Calculated properties

At the PBEsol, harmonic, at constant volume level, NaCaCl₃ (#44) shows a harmonic lattice specific heat at 298 K computed with the PBEsol functional of 118.5 J/(mol K).
At the PBEsol, harmonic, at constant volume level, Os₂SiB₂ (#139) shows a harmonic lattice specific heat at 298 K computed with the PBEsol functional of 94.0 J/(mol K).
At the PBEsol, harmonic, at constant volume level, NaAlSiS₄ (#82) shows a harmonic lattice specific heat at 298 K computed with the PBEsol functional of 148.4 J/(mol K).
According to PBEsol, harmonic, at constant volume, TaRuGe (#62) (element: Ge) has a harmonic lattice specific heat at 298 K computed with the PBEsol functional of 69.9 J/(mol K).
At the PBEsol, harmonic, at constant volume level, NdAlGe (#109) shows a harmonic lattice specific heat at 298 K computed with the PBEsol functional of 69.0 J/(mol K).
At the PBEsol, harmonic, at constant volume level, L12 La₃In shows a harmonic lattice specific heat at 298 K computed with the PBEsol functional of 98.8 J/(mol K).
According to PBEsol, harmonic, at constant volume, Mg₂PdPt (#139) has a harmonic lattice specific heat at 298 K computed with the PBEsol functional of 92.0 J/(mol K).
According to PBEsol, harmonic, at constant volume, Li₂ZnSi (#216) (element: Zn) has a harmonic lattice specific heat at 298 K computed with the PBEsol functional of 86.0 J/(mol K).